DFT results

Au3 Bi1 Sb2 Sn6 (C2/m, No. 12) by HISS → unit cell volume 617.8 Å³, number of atoms in the cell 24, volume per atom 25.74 Å³
RaTe (Fm-3m) by r2SCAN+rVV10 → unit cell volume (8 atoms) 375.4 Å³, volume per atom 46.92 Å³
Fe3Al (P63/mmc) by PET-OMat-S (machine-learned potential) → unit cell volume (8 atoms) 96.92 Å³
Cd3 Se4 Sn1 (I4/mmm, No. 139) by PET-OMat-S (machine-learned potential) → unit cell volume 394.2 Å³, number of formula units Z 2
monoclinic fergusonite lutetium niobate by DFT (PBEsol) → unit cell volume 280.7 Å³, number of formula units Z 4
Cu2 Hg1 S2 Se2 Sn1 (C2, No. 5) by DFT-LDA → unit cell volume (16 atoms) 350.4 Å³
ordered SnS₀.₄Te₀.₆ (R3̄m, No. 166) by r2SCAN meta-GGA → unit cell volume (hexagonal axes) 868.8 Å³, number of atoms in the cell 30
Co1 Ge2 La1 (Cmcm, No. 63) by r2SCAN meta-GGA → unit cell volume 310.7 Å³, number of formula units Z 4